DFT results

| Crystal | Symmetry | Theory | Electron Frohlich coupling | Electron polaron binding [meV] | Electron polaron mass [m_e] | Hole Frohlich coupling | Hole polaron binding [meV] | Mean longitudinal polar phonon [meV] |
|---|---|---|---|---|---|---|---|---|
| Ca2MgO6Te | C2/m, No. 12 | r2SCAN meta-GGA | 2.51 | 164 | 0.92 | 5.07 | 347 | 63 |